First-principles data

DFT (r2SCAN) run on Cr₃N₂ (space group I4/mmm) finished: states at the Fermi level per eV per atom of its element (Cr 3d) = 0.14, states at the Fermi level per eV per atom of its element (N 2p) = 0.028
DFT (r2SCAN) run on Ca₃ScSe₄ (space group P4/mmm) finished: states at the Fermi level per eV per atom of its element (Ca 3d) = 0.15, states at the Fermi level per eV per atom of its element (Sc 3d) = 1.53, states at the Fermi level per eV per atom of its element (Se 4p) = 0.033
DFT (r2SCAN) run on Ca₃Ir₂As₄ (space group C2/m) finished: states at the Fermi level per eV per atom of its element (Ca 3d) = 0.20, states at the Fermi level per eV per atom of its element (Ir 5d) = 0.53, states at the Fermi level per eV per atom of its element (As 4s) = 0.020, states at the Fermi level per eV per atom of its element (As 4p) = 0.38
r2SCAN+U run on Sr3AgFe2O8 (space group Pmm2) finished: states at the Fermi level per eV per atom of its element (Ag 4d) = 0.18, states at the Fermi level per eV per atom of its element (Sr 4d) = 0.004, states at the Fermi level per eV per atom of its element (Fe 3d) = 0.13, states at the Fermi level per eV per atom of its element (O 2p) = 0.12
DFT (r2SCAN) run on Ag₅In₃ (space group C2/c) finished: states at the Fermi level per eV per atom of its element (Ag 4d) = 0.049, states at the Fermi level per eV per atom of its element (In 5s) = 0.11, states at the Fermi level per eV per atom of its element (In 5p) = 0.42
DFT (r2SCAN) run on Ti₃Ir₂Zn₂ (space group Cmmm) finished: states at the Fermi level per eV per atom of its element (Ti 3d) = 1.04, states at the Fermi level per eV per atom of its element (Ir 5d) = 0.31, states at the Fermi level per eV per atom of its element (Zn 3d) = 0.014
DFT (r2SCAN) run on Hf₂TaFe (space group P4/mmm) finished: states at the Fermi level per eV per atom of its element (Hf 5d) = 0.58, states at the Fermi level per eV per atom of its element (Ta 5d) = 0.87, states at the Fermi level per eV per atom of its element (Fe 3d) = 0.49
DFT (r2SCAN) run on Ti₃IrGa₂ (space group P4/mmm) finished: states at the Fermi level per eV per atom of its element (Ti 3d) = 1.03, states at the Fermi level per eV per atom of its element (Ir 5d) = 0.46, states at the Fermi level per eV per atom of its element (Ga 4s) = 0.020, states at the Fermi level per eV per atom of its element (Ga 4p) = 0.16